First-principles data

When 1T-tantalum carbosulfide is calculated with r2SCAN+rVV10, the sum of the 0 K compliance matrix elements S11 and S12 is 2.84 1/TPa, the s13(0 K) is -0.68 1/TPa and the s33(0 K) is 15.5 1/TPa.